Computed values

crystal; space group; method; result
pyrite-type PtP2; Pa-3; DFT (PBE); cell volume (12 atoms) 191.1 Å³
Ba2ZnH6; I4/mmm; DFT (PBEsol); "unit-cell volume (18 atoms) 235.0 Å³; volume per atom 13.06 Å³"
Nb3Mo2Rh; P4/mmm; rev-vdW-DF2; "volume of the conventional unit cell 98.32 Å³; number of formula units Z 1"
CaIn2; P63/mmc; DFT (r2SCAN); unit-cell volume (Z = 2) 162.7 Å³
CsRhSe2; R3m; MACE-MPA-0 (machine-learned potential); "unit-cell volume (hexagonal axes, 12 atoms) 318.4 Å³; volume per atom 26.54 Å³"
EuIr2Si2; I4/mmm; rVV10; "conventional cell volume 176.0 Å³; number of atoms in the cell 10; volume per atom 17.60 Å³"
KTiCl3; P1; r²SCAN+U+rVV10; "unit cell volume (30 atoms) 776.1 Å³; volume per atom 25.87 Å³"
Sr2ScPaO6; I4/m; DFT (PBE); cell volume (20 atoms) 298.0 Å³